Computed values

Compound, Symmetry, Method, Refractive index, Birefringence
LiSrBr3, "Cmcm, no. 63", "r2SCAN, of the electrons alone", 1.821, 0.019